crystal & symmetry & system & method & remark & result & experiment \\
\hline
GaAlP2 & R3m & - & r²SCAN + spin-orbit coupling & - & valence-band spin-orbit splitting ΔSO 0.072 eV; valence-band spin-splitting energy 0.00 meV; spin splitting ΔCB 2 meV & - \\
SrCoPd & P21/m & - & DFT-r2SCAN & the magnetic order is undecided & maximum on-site magnetic moment 2.10 μ_B; saturation magnetic polarisation Js 0.35 T; magnitude of the spin polarization at the Fermi level 46 %; energy change from FM to the most stable non-FM ordering 0.0 meV per magnetic atom & - \\
Nb4WCr & P4/mmm & - & DFT-HSE06 & - & formation enthalpy 0.18 eV atom⁻¹ & - \\
SnGeHfO6 & P312 & - & DFT-r2SCAN & - & electron band mass 0.28 m_0 & - \\
Ca2NF & Fd-3m & (210) surface, ending in Ca over Ca2N2F2 & DFT-r2SCAN & - & displacement of surface calcium atoms away from the middle of the slab -0.06 angstrom & - \\
fergusonite SmNbO4 & - & at T = 600 K & DFT-r2SCAN & - & κ_lat (a axis) 2.5 W/mK; κL along b 2.0 W/mK; phonon thermal conductivity parallel to c 2.5 W/mK & - \\
Sn2Se3 & P-3m1 & - & DFT-r2SCAN & - & ρa(300 K) 100 uOhm cm; c-axis resistivity at 300 K 180 uOhm cm & - \\
Sc7CBr12 & R3 & - & r²SCAN+rVV10 & - & electron density-of-states effective mass 6.2 m_0; conduction band effective density of states Nc at 300 K 3.9e+20 cm⁻³; energy distance to the next-lowest conduction band with the same spin orientation 0.00 eV; effective mass of holes 9.4 m_0; hole DOS effective mass 4.9 m_0; effective valence band density of states (300 K) 2.8e+20 cm⁻³ & - \\
Sc2AlNbO7 & Cm & neutral vacancy on the O sublattice (site 4 of 5), relative to the pure elements, supercell of 33 atoms & DFT-HSE06 & - & E_form 6.07 eV & - \\
BeZnGe2As4 & I-4 & (100) surface, 11.0 Å film & SOGGA & - & surface IP 4.99 eV & - \\
Mg4ZnO5 & R-3m & - & DFT-PBEsol & - & directionally averaged hole effective mass (harmonic mean) 1.172 m_0; G_VRH 107.8 GPa; polycrystalline Young's modulus (Hill) 265.8 GPa; C11 327.8 GPa; C12 90.09 GPa & - \\
Sr2EuRuO6 & P21/c & - & DFT-r2SCAN & - & elastic stiffness constant C44 63.5 GPa; elastic stiffness constant C55 53.6 GPa; elastic stiffness constant C66 71.8 GPa; elastic stiffness constant C15 -6.0 GPa; elastic stiffness constant C25 5.1 GPa; elastic stiffness constant C35 -2.4 GPa & - \\
1L-HfS2/Ti2CCl2 interface & - & - & r²SCAN+rVV10 with HSE06 band edges & this method failed a lab check: a barrier's change between two contacts, against spectra & ΦBn 0.253 eV; ΦBp 1.80 eV & - \\
tetragonal MgF2(110) covered by tetragonal ZnF2(100), lattice match 4 & - & - & r²SCAN+rVV10 & - & interface separation energy 0.908 J m-2; shortest distance across the interface 1.89 angstrom; potential step due to the interface dipole -0.564 eV & - \\
Sc3Cu4Si2 & P-62m & - & DFT-r2SCAN & - & DOS within ~0.2 eV of EF 0.498 states/eV per atom & - \\
Na2CdF4 & Pbam & - & DFT-r2SCAN & - & mean atoms-in-molecules (AIM) charge on Na 0.90 e; mean atoms-in-molecules (AIM) charge on Cd 1.47 e; mean atoms-in-molecules (AIM) charge on F -0.82 e & - \\
CdHg3BeSe5 & Imm2 & - & PET-MAD-S 1.6 (machine-learned potential) & - & B0 52 GPa & - \\
rutile CoF2 & - & - & DFT-HSE06 & - & formation enthalpy -2.52 eV atom⁻¹ & formation enthalpy = -666 kJ/mol (tetragonal) \\
Sc2Fe3Al & P63/mmc & (10-10)-oriented surface, top layer Sc2Fe, then 2 Fe & DFT-r2SCAN & - & displacement of surface scandium atoms away from the middle of the slab -0.02 angstrom; displacement of surface iron atoms away from the middle of the slab -0.18 angstrom & - \\
NaLi2AsBr6 & R3 & - & r²SCAN+rVV10 & - & ab-plane effective electron mass 5.5 m_0; electron mass parallel to the c-axis 2.5 m_0 & - \\
BaSrMnSe3 & Cmcm & - & r²SCAN+rVV10 & - & formation enthalpy -1.88 eV atom⁻¹ & - \\
tetragonal SnP & - & - & PBEsol + spin-orbit coupling & - & ρa(300 K) 5.6 uOhm cm; c-axis resistivity at 300 K 28 uOhm cm & - \\
CsBeNpTe3 & P21/m & - & r²SCAN+rVV10 & - & computed minimum vertical gap between the valence and conduction bands 0.75 eV & - \\
V2MoTe6 & C2/m & nanosheet, 2L & r²SCAN+D3(BJ) & - & cleavage energy 0.47 J m-2 & - \\